Task: estimate the HSE06 hybrid DFT result for wurtzite gallium arsenide [P63mc, #186].
Answer: magnetic moment 0.00 μB per formula unit

Q: What does r²SCAN+rVV10 give for Pb2NiN2 [Fmmm]?
A: The total magnetic moment per formula unit is 0.00 μB.

Q: What does r2SCAN meta-GGA give for orthorhombic La3Ni6Zn5 [Immm, #71]?
A: The net magnetic moment is 0.00 μB per formula unit.

Task: estimate the DFT (PBEsol) result for Co5Ni3 [Cmmm].
Answer: net magnetic moment 10.17 μB/formula unit

Task: estimate the r2SCAN meta-GGA result for Mg2Pd5 [C2/m].
Answer: total magnetic moment 0.00 μB/formula unit

Task: estimate the SCAN result for K8OSe3 [I4/mmm].
Answer: magnetic moment 0.00 μB/formula unit

Task: estimate the r2SCAN meta-GGA result for monoclinic LiMgZnNb3N6 [C2, #5].
Answer: total spin moment per formula unit 0.00 μB

Task: estimate the HSE06 hybrid DFT result for cubic Fr2KYCl6 [Fm-3m, #225].
Answer: total magnetic moment 0.00 μB per formula unit

Q: What does r2SCAN meta-GGA give for tetragonal Zr3Pd12Hg [P4/mmm, #123]?
A: The magnetic moment is 0.00 μB per formula unit.

Task: estimate the r²SCAN+U result for Cs2RbMnO4 [Imm2].
Answer: total spin moment 2.0 μB/formula unit

Q: What does r2SCAN meta-GGA give for orthorhombic TiPtIn2 [Cmcm, #63]?
A: The magnetic moment is 0.00 μB/formula unit.

Q: What does r2SCAN meta-GGA give for TiTcSn4 [I422]?
A: The total magnetic moment is 0.00 μB per formula unit.

Task: estimate the r2SCAN meta-GGA result for cubic KTcF6 [Fm-3m, #225].
Answer: magnetic moment per formula unit 2.0 μB

Task: estimate the HSE06+D3(BJ) result for orthorhombic CuOF [Pna21, #33] (remark: another spin order may be lower).
Answer: magnetic moment 0.50 μB/formula unit

Q: What does r²SCAN+rVV10 give for orthorhombic KCuZrSe3 [Cmcm, #63]?
A: The total magnetic moment is 0.00 μB per formula unit.

Q: What does HSE06 hybrid DFT give for tetragonal CuHg2AlTe4 [I-42m, #121]?
A: The M_tot per f.u. is 0.00 Bohr magnetons.

Task: estimate the r²SCAN+U result for trigonal Ni2Al2O5 [P-3, #147].
Answer: net magnetic moment 0.00 μB per formula unit

Q: What does r2SCAN meta-GGA give for cubic VRe [Pm-3m, #221]?
A: The M_tot per f.u. is 0.00 Bohr magnetons.

Q: What does DFT (PBE) give for hexagonal WVS2Se2 [P-6m2, #187]?
A: The magnetic moment per formula unit is 0.64 μB.

Task: estimate the r²SCAN+rVV10 result for orthorhombic MgNiFeSnSe4 [Cmcm, #63] (remark: the magnetic order is undecided).
Answer: net magnetic moment 3.30 μB/formula unit

Task: estimate the PBEsol+SOC result for U2Pd2In [P4/mbm] (remark: other calculations of this phase find no net moment).
Answer: net moment 3.44 μB/formula unit

Q: What does r²SCAN+rVV10 give for KPtVS4 [P42/mnm]?
A: The total spin moment is 0.00 μB/formula unit.

Q: What does r2SCAN meta-GGA give for trigonal CaAu6Bi2 [P3m1, #156]?
A: The M_tot per f.u. is 0.00 Bohr magnetons.

Task: estimate the r2SCAN meta-GGA result for Sr3CuGa2 [C2/c].
Answer: total magnetic moment 0.00 μB per formula unit

Task: estimate the r2SCAN meta-GGA result for AlRuO4 [P21/c].
Answer: magnetic moment per formula unit 0.00 μB

Q: What does r2SCAN meta-GGA give for monoclinic BiNb3O9 [P21/m, #11]?
A: The net moment is 0.00 μB/formula unit.

Q: What does r2SCAN meta-GGA give for tetragonal Pa3Al [I4/mmm, #139]?
A: The net magnetic moment is 0.00 μB/formula unit.

Q: What does r2SCAN meta-GGA give for cubic Gd3Ni6Al2 [Im-3m, #229]?
A: The total magnetic moment is 22.45 μB per formula unit.

Q: What does DFT (PBE) give for trigonal PtNi5 [P-3m1, #164] (remark: another spin order may be lower)?
A: The net magnetic moment is 3.48 μB per formula unit.

Q: What does r2SCAN meta-GGA give for triclinic RbZn2VMoO8 [P-1, #2]?
A: The magnetic moment per formula unit is 0.00 μB.

Q: What does r2SCAN meta-GGA give for orthorhombic Mg6Ti9N16 [Cmcm, #63]?
A: The total magnetic moment is 0.00 μB per formula unit.

Task: estimate the r2SCAN meta-GGA result for trigonal Lu2ZrN3 [P-3m1, #164].
Answer: total spin moment 0.00 μB/formula unit